Calculated properties

Calculations on orthorhombic AuAg₂Bi₂ intermetallic [Cmce, No. 64] with r2SCAN yield a unit cell volume of 471.1 Å³ and a number of formula units Z of 4.
Calculations on orthorhombic rhodium oxide (Rh₄O₃) [Pmmm, No. 47] with r2SCAN yield a unit cell volume (42 atoms) of 488.0 Å³.
Calculations on monoclinic lead chromium vanadium oxide (Pb₅Cr₂V₂O₁₆) [C2, No. 5] with r²SCAN+rVV10 yield a unit cell volume (Z = 2) of 758.5 Å³ and a volume per atom of 15.17 Å³.
With PBEsol, we obtain for monoclinic InAl₃As₃Sb [Cm, No. 8] a unit cell volume of 409.0 Å³ and a number of formula units Z of 2.
With r2SCAN, we obtain for monoclinic RbSbF₄ [P2₁/m, No. 11] a unit cell volume of 215.5 Å³ and a number of atoms in the cell of 12.
With optB86b-vdW, we obtain for orthorhombic barium silver indium germanide (BaAgIn₂Ge) [Imm2, No. 44] a unit cell volume (Z = 2) of 260.5 Å³.
With r²SCAN+U, we obtain for rhombohedral lithium nickel manganese oxide (LiNiMn₂O₆) [R3, No. 146] a unit cell volume (hexagonal axes, 30 atoms) of 273.9 Å³ and a volume per atom of 9.130 Å³.
With r2SCAN, we obtain for orthorhombic scandium tantalum iridium silicide (ScTaIr₄Si₂) [Amm2, No. 38] a unit cell volume (16 atoms) of 239.0 Å³.
With HSE06, we obtain for Zr2N2S [P63/mmc] a unit cell volume of 144.0 Å³ and a number of formula units Z of 2.
With PET-OMATPES (a learned potential that was trained on r²SCAN), at its own relaxed structure and not DFT's, we obtain for tetragonal Zr₂Co intermetallic [I4/mcm, No. 140] a unit cell volume (Z = 4) of 220.1 Å³.
With r2SCAN, we obtain for tetragonal barium neodymium zinc oxide (BaNd₂ZnO₅) [I4/mcm, No. 140] a unit cell volume (36 atoms) of 530.3 Å³.
Calculations on monoclinic Sb₂SSe₂ [C2/m, No. 12] with SCAN+rVV10 yield a unit cell volume (Z = 2) of 262.6 Å³.